rhombohedral CdAlSbTe [R3m], Te vacancy defect (v(Te))
functional: r²SCAN+rVV10 with HSE06 band edges
remark: further charges may be stable
full width at half maximum of the emission band at 300 K for hole capture at charge -2: 0.22 eV

tetragonal MgCdGe₂As₄ [I4̄], Ge on the Mg site (Ge(Mg))
functional: r²SCAN+rVV10 with HSE06 band edges
full width at half maximum of the emission band at 300 K for hole capture at charge +1: 0.26 eV

tetragonal TbSF [P4/nmm], S self-interstitial (Sᵢ)
functional: r²SCAN with HSE06 band edges
emission linewidth at 300 K for electron capture by the +1 charge state: 0.40 eV

monoclinic Ca₅SeS₄ [C2/m], Se vacancy defect (v(Se))
functional: r²SCAN with HSE06 band edges
remark: further charges may be stable
emission linewidth at 300 K for electron capture by the +2 charge state: 0.41 eV